Zr2ScRu3P3 (Amm2) | GGA-PBE | cell volume V 274.8 Å³ | number of formula units Z 2
Pt2AuCu (R-3m) | EAM (force field) | cell volume V (hexagonal axes) 174.4 Å³ | number of atoms in the cell 12 | volume per atom 14.54 Å³
Dion–Jacobson RbSr2Nb3O10 | r²SCAN | cell volume V (Z = 1) 235.8 Å³ | volume per atom 14.74 Å³
CoPd (P21/m) | PET-OMat-S (machine-learned potential) | cell volume V 53.36 Å³ | number of formula units Z 2
Al5AgSeS7 (R3m) | PET-OMat-S (machine-learned potential) | cell volume V (hexagonal axes) 809.2 Å³ | number of atoms in the cell 42
RbLaSe2 (R-3m) | SCAN | cell volume V (hexagonal axes, Z = 3) 408.9 Å³
TiW (Fd-3m) | PET-OMAD-S (machine-learned potential) | cell volume V 250.3 Å³ | number of atoms in the cell 16
YZrTaO6 (P-31c) | GGA-PBEsol | cell volume V 235.6 Å³ | number of atoms in the cell 18
RbAuC2 (P4/mmm) | DFT-LDA | cell volume V 96.97 Å³ | number of formula units Z 1
TaNb2HfC4 (P3m1) | GGA-PBEsol | cell volume V 106.5 Å³ | number of formula units Z 1
Ti3Bi2 (R-3m) | OFR2 | cell volume V (hexagonal axes, 30 atoms) 625.8 Å³
PdPtH6 (R-3) | WC | cell volume V (hexagonal axes) 189.6 Å³ | number of formula units Z 3 | volume per atom 7.900 Å³
Cs3Rb3Bi2 (P3m1) | r²SCAN | cell volume V 441.5 Å³ | number of formula units Z 1
BaZrIr6Si4 (P6/mmm) | GGA-PBEsol | cell volume V 196.2 Å³ | number of formula units Z 1 | volume per atom 16.35 Å³
Sc5Sn3 (P63/mcm) | optB88-vdW | cell volume V (Z = 2) 372.0 Å³
CuAlCr4S8 (F-43m) | GGA-PBE | cell volume V 988.1 Å³ | number of atoms in the cell 56